Al1 V3 Zr2 [R3̄m, No. 166] | r2SCAN | cell volume V (hexagonal axes): 314.6 Å³ | number of formula units Z: 3
Ba2 Ir1 Se6 Sr1 [Fm3̄m, No. 225] | PET-OMat-S (machine-learned potential) | volume of the conventional unit cell (40 atoms): 1220 Å³
CuAu-type CuInSe₂ | LDA | volume of the unit cell (Z = 1): 93.14 Å³ | volume per atom: 23.28 Å³
O8 Ta3 [Pmma, No. 51] | r2SCAN | unit cell volume (44 atoms): 591.4 Å³
Ni2HgSi [P4/mmm] | PBE | unit cell volume (4 atoms): 54.31 Å³ | volume per atom: 13.58 Å³
C6 Hf4 Mo1 Nb1 [C2/m, No. 12] | PBEsol | unit cell volume: 278.5 Å³ | number of formula units Z: 2 | volume per atom: 11.60 Å³
Al2 Ga1 In1 P4 [I4̄2m, No. 121] | r2SCAN | unit cell volume (16 atoms): 346.1 Å³
Cd3 Mg2 Se4 Te1 [R3m, No. 160] | HSE06 | unit cell volume (hexagonal axes): 876.4 Å³ | number of formula units Z: 3
Y4Sc3GaC4O4 [Pm] | r2SCAN | unit-cell volume: 240.8 Å³ | number of atoms in the cell: 16 | volume per atom: 15.05 Å³
ZrWN2 [Pmm2] | LDA | unit cell volume: 42.88 Å³ | number of atoms in the cell: 4
O6 Rh2 Sr1 [P3̄1m, No. 162] | r2SCAN-L (remark: doubtful) | unit cell volume: 124.3 Å³ | number of formula units Z: 1
pyrite-type SiO₂ [Pa3̄, No. 205] | r2SCAN | cell volume: 87.72 Å³ | number of atoms in the cell: 12
B2 Ba1 Mg1 O6 Sr1 [Cm, No. 8] | r2SCAN | cell volume V (Z = 2): 263.5 Å³
As2 Ca1 O6 [P3̄1m, No. 162] | PBEsol | unit cell volume (9 atoms): 104.5 Å³
Mo6 Ta1 [R3̄m, No. 166] | MACE-MPA-0 (machine-learned potential) | cell volume V (hexagonal axes): 336.0 Å³ | number of atoms in the cell: 21
N6 O4 Si9 [Cm, No. 8] | r2SCAN | unit cell volume: 1994 Å³ | number of formula units Z: 8
AgCuS [Cmcm] | PBE | cell volume V (Z = 4): 231.4 Å³
tetragonal CsN3 [I4/mcm] | r2SCAN+rVV10 | cell volume (16 atoms): 335.5 Å³ | volume per atom: 20.97 Å³
Au1 In1 Sn2 [P4mm, No. 99] | PBEsol | unit-cell volume (4 atoms): 93.13 Å³
Ag1 Na2 O2 Tl1 [I4mm, No. 107] | MACE-MPA-0+D3(BJ) (machine-learned potential) | unit cell volume (12 atoms): 208.4 Å³
Mg5 Pb1 Rh1 [P4/mmm, No. 123] | r2SCAN | conventional cell volume (Z = 1): 147.1 Å³
Ca2 Cd1 Pt2 [C2/m, No. 12] | PBEsol | unit cell volume (10 atoms): 217.4 Å³ | volume per atom: 21.74 Å³
Br3 Li1 Sn1 [Cmc2₁, No. 36] | vdW-DF2 | unit cell volume: 685.5 Å³ | number of formula units Z: 4 | volume per atom: 34.27 Å³
Al1 Ge2 Tm1 Zn1 [P3m1, No. 156] | r2SCAN | cell volume V (Z = 1): 99.60 Å³